Simulation summary

crystal & symmetry & system & functional & remark & result \\
\hline
CdK₂SiTe₄ & I4̄2m & - & PET-MAD-S 1.6 (machine-learned potential) & - & lowest optical phonon at the zone centre (negative if imaginary) 45.18 cm⁻¹ \\
OsThH₆ & R3̄m & at 6 GPa & PBEsol+SOC & - & lowest optical phonon at the zone centre (negative if imaginary) 87.15 cm⁻¹ \\
CuSeO₃ & P1̄ & at 8 GPa & r2SCAN+D3(BJ) & not the ground state & lowest optical phonon at the zone centre (negative if imaginary) 96.70 cm⁻¹ \\
ZnGaInO₄ & R3m & - & r2SCAN & - & lowest optical phonon at the zone centre (negative if imaginary) 90.06 cm⁻¹; mean lattice thermal conductivity at 300 K 22.30 W/(m K); lattice thermal conductivity across the c axis at 300 K 24.77 W/(m K); lattice thermal conductivity along the c axis at 300 K 17.35 W/(m K); mean lattice thermal conductivity at 300 K with a single isotope of each element 22.77 W/(m K) \\
CuPdLa₂Ge₂ & P6̄m2 & +1.6% uniaxial strain along [1-100] & PBEsol & - & lowest optical phonon at the zone centre (negative if imaginary) 14.72 cm⁻¹ \\
Zn₃AuPd₂ & P4/mmm & - & r2SCAN & - & lowest optical phonon at the zone centre (negative if imaginary) 59.20 cm⁻¹ \\
ZnMgO₂ & P4/mmm & - & PBEsol & - & lowest optical phonon at the zone centre (negative if imaginary) 182.1 cm⁻¹; mean lattice thermal conductivity at 300 K 18.02 W/(m K); lattice thermal conductivity across the c axis at 300 K 18.05 W/(m K); lattice thermal conductivity along the c axis at 300 K 17.95 W/(m K); mean lattice thermal conductivity at 300 K with a single isotope of each element 18.46 W/(m K) \\
Ga₂Au₂S₃Se & C2 & on the lattice of Ag2Ga2S3Se & PET-OMAD-S (machine-learned potential) & - & lowest optical phonon at the zone centre (negative if imaginary) -36.84 cm⁻¹ \\
Rb2TeO4 & I4/mmm & - & r2SCAN & - & lowest optical phonon at the zone centre (negative if imaginary) 98.44 cm⁻¹; mean electronic relative permittivity 3.420; long-wavelength refractive index (mean over directions) 1.849; birefringence (extraordinary less ordinary index) -0.149 \\
V₂MgO₆ & C2/m & - & r2SCAN & - & lowest optical phonon at the zone centre (negative if imaginary) 107.2 cm⁻¹ \\
IrCoLaGe₂ & I4̄m2 & - & SevenNet-0 (machine-learned potential) & - & lowest optical phonon at the zone centre (negative if imaginary) 62.59 cm⁻¹ \\
BaP & P-6m2 & - & r2SCAN & - & lowest optical phonon at the zone centre (negative if imaginary) 82.75 cm⁻¹; mean lattice thermal conductivity at 300 K 2.438 W/(m K); lattice thermal conductivity across the c axis at 300 K 2.634 W/(m K); lattice thermal conductivity along the c axis at 300 K 2.047 W/(m K); mean lattice thermal conductivity at 300 K with a single isotope of each element 2.446 W/(m K) \\
orthorhombic Mo₂ZrO₈ & - & +1% uniaxial strain along [001] & r2SCAN & - & lowest optical phonon at the zone centre (negative if imaginary) 32.72 cm⁻¹; mean electronic relative permittivity 3.454; long-wavelength refractive index (mean over directions) 1.859 \\
MgCdS₂ & Pmn2₁ & - & r2SCAN & - & lowest optical phonon at the zone centre (negative if imaginary) 50.30 cm⁻¹; mean electronic relative permittivity 4.514; long-wavelength refractive index (mean over directions) 2.125 \\
Al₅Ga₂As₂Sb₅ & R3m & +2.4% uniaxial strain along [0001], other dimensions held & HSE06 & - & lowest optical phonon at the zone centre (negative if imaginary) 31.42 cm⁻¹ \\
CdSe & R3m & - & HSE06 & - & lowest optical phonon at the zone centre (negative if imaginary) 25.89 cm⁻¹ \\